1. La2Rh [R-3m]: PET-OMat-S (machine-learned potential) lowest zone-centre optic mode frequency (negative when imaginary) 69.25 cm^-1
2. substitutional Sb on the Ge site at the PtGe2(100)/Ge(001) interface, 1.55×10¹⁴/cm²: HSE06 hybrid DFT (remark: the contact is strongly strained; the reference site may not be converged; a lone dopant may differ; an idealized interface; the same calculation in r2SCAN failed its lab check) dopant segregation energy (interface minus Ge bulk) -1.37 eV, segregation energy from bulk PtGe2 -0.72 eV, energy to move the dopant from the germanium interior to the PtGe2 interior -0.65 eV
3. CuIn3P2Se2 [P-4m2]: MACE-MPA-0 (machine-learned potential) (remark: without LO-TO splitting) highest optical phonon frequency at Γ 319 cm^-1
4. orthorhombic Mg3Pd2Ga9 [Immm, no. 71]: r2SCAN meta-GGA occupation n_4d per Pd atom 9.3, occupied Pd 4d band center relative to the Fermi level -3.90 eV, occupation n_4s per Ga atom 1.1, occupied Ga 4s band center relative to the Fermi level -6.90 eV, occupation n_4p per Ga atom 2.4, occupied Ga 4p band center relative to the Fermi level -3.88 eV
5. orthorhombic GaAlO3 [Pna21, no. 33]: r2SCAN meta-GGA dimensionless Fröhlich coupling strength for electrons 1.86, electron-polaron binding energy Eb 141 meV, polaron-renormalized electron effective mass 0.50 m_e, Fröhlich α (holes) 12.3, average LO phonon energy 74 meV
6. tetragonal YPS4 (yttrium thiophosphate) [I41/acd, no. 142], lithium interstitial, growth conditions most conducive to defect formation: r2SCAN with HSE06 band edges (remark: further charges may be stable) formation energy in the +1 charge state with the Fermi level at the valence band maximum -1.09 eV
7. Ti2TaTl [P4/mmm]: r2SCAN meta-GGA volume 18.6 Å3/atom
8. amorphous H40N30Si30 (density 2.188 g/cm³): r2SCAN+rVV10 (remark: a learned potential made the glass) Cahill-Pohl lower limit to the thermal conductivity at 300 K 1.4 W m⁻¹ K⁻¹, high-temperature amorphous limit of thermal conductivity (Cahill–Pohl) 1.8 W m⁻¹ K⁻¹, longitudinal sound velocity vl 7.14 km s⁻¹, S-wave velocity 4.00 km s⁻¹
9. α-bismuth ferrite, T = 300 K: r2SCAN+U cubic anharmonic force as a percentage of the harmonic force at classical thermal displacements 15, percentage contribution of four-phonon processes to the scattering of heat-carrying phonons 15, Wigner coherence term as a percentage of total κL 14
10. tetragonal TbBi2O4I [P4/mmm, no. 123]: r2SCAN meta-GGA occupation n_5d per Tb atom 1.1, terbium 5d band centre (filled states only, valence band top at zero) -3.32 eV, occupation n_6s per Bi atom 1.7, bismuth 6s band centre (filled states only, valence band top at zero) -8.67 eV, occupation n_6p per Bi atom 1.5, bismuth 6p band centre (filled states only, valence band top at zero) -3.73 eV
11. orthorhombic V6FeRh [Cmmm, no. 65]: r2SCAN meta-GGA V 3d PDOS at EF (states/eV/V atom) 0.66, Fe 3d PDOS at EF (states/eV/Fe atom) 0.44, Rh 4d PDOS at EF (states/eV/Rh atom) 0.27
12. orthorhombic Mg6IrPt5 [Cmmm, no. 65]: r2SCAN meta-GGA (ρλ)_max (worst transport axis) 13.7 ×10⁻¹⁶ Ω m²